Computed values

Task: estimate the DFT (r2SCAN) result for bismuth orthoniobate in I4_1/amd, tetragonal.
Answer: cell volume V 376.5 Å³ and number of atoms in the cell 24

Task: estimate the PET-OMat-S+D3(BJ) (machine-learned potential) result for HfCl4 in P2/c.
Answer: cell volume V 274.0 Å³, number of formula units Z 2 and volume per atom 27.40 Å³

Task: estimate the r2SCAN+rVV10 result for La6InGa in Pm.
Answer: unit cell volume 514.2 Å³ and number of formula units Z 2

Q: What does MACE-MPA-0 (machine-learned potential) give for Cr1 Cu6 Pd2 in C2/m, monoclinic?
A: The conventional cell volume is 236.8 Å³ and the number of atoms in the cell is 18.